Simulation summary

DFT (PBEsol) run on ordered Sn0.75Si1.25C (space group #6) finished: cell volume = 195.8 Å³, number of atoms in the cell = 12
DFT (PBEsol) run on Bi2O2Se (bismuth oxyselenide) (space group #139) finished: volume of the unit cell = 182.3 Å³, number of formula units Z = 2
r²SCAN+U run on HgNi7Al16O32 (space group Cm) finished: cell volume = 1077 Å³, number of atoms in the cell = 112
r2SCAN meta-GGA run on Ag5Au4Zn2 (space group #10) finished: volume of the unit cell (Z = 1) = 188.4 Å³, volume per atom = 17.13 Å³